F6 Fe1 Ni1 [P4/m, tetragonal] by r²SCAN+U -> crystallographic density D_x 3.64 g/cm³, energy above the lowest-energy combination of other phases 54 meV atom⁻¹, density of states at the Fermi level 0.16 per eV per atom
fluorite cadmium difluoride, +2.4% biaxial strain in the (001) plane by DFT (PBEsol) -> CBM effective mass 0.37 m₀ [experiment: unstrained CdF2 (Fm-3m): electron mass = 0.4 m_e]
Al2 In1 N3 [P3m1, trigonal], -3% biaxial strain in the (0001) plane by PET-MAD-S 1.6 (machine-learned potential) -> V/N 11.5 Å3/atom
LuAuGe [F-43m], no spin by DFT (r2SCAN) -> crystallographic density D_x 11.28 g/cm³, cohesive energy of the solid 4.66 eV/atom, density of states at the Fermi level 0.01 per eV per atom
Al1 Rb1 Sb2 [Cm, monoclinic] by r²SCAN+rVV10 -> crystallographic density D_x 4.06 g/cm³, energy above the lowest-energy combination of other phases 31 meV atom⁻¹, cohesive energy of the solid 2.93 eV/atom
(110)-oriented B2 nickel monoaluminide surface, 12.2 Å film by RPBE (remark: doubtful: it includes the strain energy of another functional's geometry) -> specific surface energy 1.38 J/m^2
Ca1 Si1 Zn1 [P63/mmc, hexagonal] by DFT (r2SCAN) -> r2SCAN electron-phonon resistivity at room temperature in the lowest-resistivity direction 67.25 uOhm cm, r2SCAN electrical resistivity anisotropy ratio (max/min) 1.88, r2SCAN electron-phonon resistivity at 77 K in the Ziman approximation 10.64 uOhm cm, phonon-limited (1/ρ)(dρ/dT) at room temperature from r2SCAN 0.37 % per K, τ_Drude (300 K, r2SCAN) 27.3 fs, r2SCAN plasma frequency 1.50 eV
Al2 Se4 Sr1 [Cccm, orthorhombic] by r²SCAN+rVV10 -> net magnetization 0.00 μ_B/atom